Calculated properties

With PBEsol, we obtain for a (11-20)-oriented ordered In0.5Al0.5Sb surface (R3m, no. 160) (11.1 Å slab) a calculated smallest direct gap of 0.783 eV. Calculations on thallium tantalum selenide (Tl3TaSe4) (I-43m, no. 217) with r2SCAN yield a density of 7.27 g/cm³, an energy above competing phases of -61 meV/atom and a cohesive energy of 3.75 eV/atom. Calculations on CoMn3O4 (Pm, no. 6) with r2SCAN+U yield a calculated least direct gap of 0.91 eV. With PBEsol, we obtain for aluminum nitride (AlN) (+3.6% (0001) biaxial strain, out-of-plane dimension fixed) a static dielectric constant of 9.6. As measured, unstrained AlN (wurtzite, P63mc) has a static permittivity of 8.5 (300 K). Calculations on cubic aluminium phosphide (+1% (001) biaxial strain, out-of-plane dimension fixed) with HSE06 yield a calculated smallest direct gap of 3.978 eV. In experiments on unstrained AlP (F-43m), the smallest direct gap is 3.55 eV (300 K). Calculations on K2PdC2 (P-3m1, no. 164) (uniaxial strain ε = +1% along [0001]) with PBEsol yield a volume of 23.6 Å³ per atom. Calculations on Ti4Ta5C8F2 (P3m1, no. 156) with r2SCAN+rVV10 yield a formation energy of -1.25 eV per atom. With r2SCAN+rVV10, we obtain for LiCaLaSe3 (Imm2) a lowest optical vibration of 61 cm⁻¹, a highest vibration at Γ, with the longitudinal shift of 263 cm⁻¹ and a frequency of Li in step with its own copies of 150 cm⁻¹. With SevenNet-0 (machine-learned potential), we obtain for tetragonal BaO2 (I4/mmm) (+1.2% biaxial strain in the (001) plane) a lowest optical phonon at the zone centre (negative if imaginary) of 142.5 cm⁻¹. With PBEsol, we obtain for HfSiTe (P4/nmm) a lowest optical phonon at the zone centre (negative if imaginary) of 68.49 cm⁻¹. With PBE, we obtain for D03 Fe3Ga a net magnetic moment of 1.70 μB per atom. Calculations on LuCuO2 (P63/mmc, no. 194) with r2SCAN yield a density of 7.76 g/cm³ and a cohesive energy of 6.05 eV/atom.